Computed values

crystal; symmetry; case; theory; remark; result; measured
diindium triselenide; #44; O-for-Se substitution, Wyck. 4d, x/a = 0, y/b = 0.35, z/c = 0.21; DFT-HSE06; -; "charge-state transition level (0/+) referenced to the VBM 0.06 eV; charge-state transition level (0/+) under the CBM 1.07 eV"; -
Bi2MnIrO8; Cmmm; -; r2SCAN+U; -; maximum spin moment within an atomic sphere 3.52 Bohr magnetons; -
film of P6_3/mmc Ti2AlN(10-10) on Pnnm PtGe2(101); -; -; r2SCAN+rVV10; -; "work of interfacial separation 2.12 J/m2; smallest cross-interface atomic separation 2.53 Å; contact potential difference V_CPD -0.71 eV"; -
Ge2ON2; #36; O-on-N antisite defect, chemical potentials set by the host's decomposition products; r2SCAN with HSE06 band edges; -; energy of defect formation with the Fermi level at the gap centre 0.45 eV; -
YCoNiP2; #119; -; DFT-r2SCAN; -; "Bader partial charge averaged over Y sites 1.72 e; Bader partial charge averaged over Co sites 0.05 e; Bader partial charge averaged over Ni sites -0.05 e; Bader partial charge averaged over P sites -0.86 e"; -
ZnPt4S5; #119; temperature: 300; DFT-r2SCAN; -; "maximum directional lattice thermal conductivity at 300 K from the Boltzmann transport equation with r2SCAN 45.72 W/m·K; Tr(κL)/3 of the isotopically pure material at 300 K (BTE, r2SCAN functional) 38.76 W/m·K; four-phonon contribution to the total scattering rate of heat-carrying phonons at 300 K (BTE, r2SCAN) 9.0 %; cutoff MFP giving half of the total lattice thermal conductivity at 300 K by the BTE with the r2SCAN meta-GGA 140.8 nm; lattice thermal conductivity along the a axis at 300 K from the Boltzmann transport equation with r2SCAN 45.72 W/m·K; κL along b at 300 K (r2SCAN, phonon BTE) 45.72 W/m·K"; -
RbPr2CuS4; Cmcm; -; r2SCAN+rVV10; -; energy separation between the two highest valence bands 0.00 eV; -
Mo3Si2; P4/mbm; -; DFT-HSE06; -; density of states N(E) averaged over approximately EF ± 0.2 eV 0.432 states/eV per atom; -
CsNaPb2Cl6; R3; -; r2SCAN+rVV10; -; "electron eff. mass (ab plane) 1.1 mₑ; me* along c 0.71 mₑ"; -
C12H8Br2N2O2Ru; #7; -; r2SCAN+rVV10; -; "number of 2p electrons per carbon atom in filled states 2.5; band center ε_2p − E_VBM of occupied C states -5.46 eV; number of 2p electrons per oxygen atom in filled states 4.4; band center ε_2p − E_VBM of occupied O states -6.66 eV; number of 4p electrons per bromine atom in filled states 5.5; band center ε_4p − E_VBM of occupied Br states -1.45 eV"; -
PbPdIO6; #5; -; DFT-r2SCAN; -; volume per atom 14.5 Å³ per atom; -
KNpB12; #225; -; DFT-r2SCAN; -; "interband imaginary permittivity ε″ at 0.5 eV 4.1; interband imaginary permittivity ε″ at 0.75 eV 3.6; interband imaginary permittivity ε″ at 1 eV 3.4; interband imaginary permittivity ε″ at 1.25 eV 3.2; interband imaginary permittivity ε″ at 1.5 eV 3.9; interband imaginary permittivity ε″ at 2 eV 3.5"; -
ZrWO4; #141; -; r2SCAN+U shifted to the HSE06 gap; -; "theoretical absorption threshold measured from the band-gap energy 0.54 eV; direct optical absorption onset E_onset at 10 μm⁻¹ 4.67 eV; linear absorption coefficient (direct transitions, 589 nm) 0.00 per μm; ideal solar cell efficiency η (thickness L = 0.5 μm, direct absorption) 3.3 %"; -
film of Cmcm La3TaO7(001) on P-4m2 CdZnTe2(100) [zincblende (110)]; -; -; r2SCAN+rVV10; -; smallest cross-interface atomic separation 2.21 Å; -
CaMgPd6; #123; -; DFT-r2SCAN; -; "interband imaginary permittivity ε″ at 3 eV 12; interband imaginary permittivity ε″ at 5 eV 5.3"; -
ZnGaON; #26; -; DFT-r2SCAN; -; bulk modulus B0 168 GPa; -
SrSn(AsO4)2; #12; -; DFT-r2SCAN; -; "principal component of the electric field gradient at the arsenic site -7.98 ×10²¹ V/m²; η of the EFG at As 0.12; As quadrupolar coupling magnitude 60.0 MHz; highest nuclear quadrupole resonance frequency of arsenic 30.1 MHz"; -
zinc hexafluorotitanate; #225; -; DFT-PBEsol; -; ε(0) 8.2; -
Nd3Ga3Ge2O10S3; P-62c; on the r2SCAN structure; G0W0@PBE; 4f levels left out; theoretical Eg 5.00 eV; -
Nb3Si2; P4/mbm; -; PET-OMat-S (machine-learned potential); -; enthalpy of formation -0.65 eV per atom; -
lead(II) sulfide; #194; -; r2SCAN+rVV10; -; "energy above the ground-state hull 68 meV/atom; cohesive energy 3.69 eV per atom; ρ_calc 7.49 g/cm^3; DFT+SOC formation energy -0.486 eV per atom"; "PbS (Fm-3m): cohesive energy = 574.2 kJ/mol (298.15 K, atomisation enthalpy at 298 K), formation enthalpy = -100 kJ/mol (298 K); PbS (phase not stated): density = 7500 kg/m³ (cubic)"
C12H14Cl4CuF2N2; P21/c; -; r2SCAN+rVV10; -; "electron effective mass parallel to the layers 2.1 mₑ; density of states effective mass for electrons 6.3 mₑ; CB effective density of states at 300 K 4e+20 per cm³; energy separation to the next conduction band of the same spin 0.00 eV; energy separation to the opposite-spin conduction band minimum 2.49 eV; effective mass (holes) 1.7 mₑ"; -
CaAgScS3; P21/m; Ho on Ca's site; DFT-HSE06; 4f levels left out; "charge-state transition level (0/+) referenced to the VBM 1.54 eV; charge-state transition level (0/+) under the CBM 0.02 eV"; -
PbZnSn2Se4; #12; -; DFT-PBEsol; -; average distance from the Zn site to its 6 nearest neighbors 2.714 Å; -